Within r2SCAN meta-GGA, magnesium tantalum rhodium antimonide (MgTa2Rh3Sb3) [Cc, no. 9] is found to have a V/N of 20 A^3/atom.